Calculated properties

Formula  Symmetry  Theory  Volume of the conventional unit cell [Å³]  Number of formula units Z
Ti2ZnAl  P4/mmm  PBEsol  61.08  1